First-principles data

Sr2CdZnO2Se2 (space group P3m1), on the lattice of Sr2CdZnO2S2 / vdW-DF-cx / conduction-band effective mass 0.20 m_0